ordered GaSe₀.₆₂₅S₀.₃₇₅ [#156] by r2SCAN+D3(BJ) -> hole eff. mass (directional harmonic avg.) 0.390 m₀
Hg₂ZnSeTe₂ [#156], under 6 GPa pressure by TASK (remark: doubtful) -> 589 nm extinction coefficient 0.565
VAlB [#63] by r2SCAN meta-GGA -> mean V spin magnetic moment including the spin polarization it induces 0.24 Bohr magnetons
CaAuScS₃ [#63] by r2SCAN meta-GGA -> density-of-states mass of conduction electrons 0.68 m₀, Nc at 300 K 1.4e+19 cm⁻³, spacing of the two lowest CBs 0.29 eV, hole effective mass mh* 0.65 m₀, hole DOS effective mass 0.72 m₀, VB effective density of states at 300 K 1.5e+19 cm⁻³
Ba2Zn4In3Al [P-4m2] by r2SCAN meta-GGA -> real part of the dielectric constant at a wavelength of 633 nm -2.7, ε2 at 633 nm 20
Y₂CuAl₃ [#194] by r2SCAN meta-GGA -> electronic DOS at the Fermi energy 0.50 per eV per atom
MnGa₄O₈ [#12] by r2SCAN+U -> bulk-to-shear modulus ratio 2.10, longitudinal sound velocity vL 7.09 km/s, transverse wave speed cT 3.83 km/s, vm 4.27 km/s, Debye temp. 574 K, theoretical minimum κL 1.7 W/(m K)
Sc₄Pd₃Pt₂ [#12] by r2SCAN meta-GGA -> interband imaginary permittivity ε″ at 3 eV 9.6, interband imaginary permittivity ε″ at 5 eV 11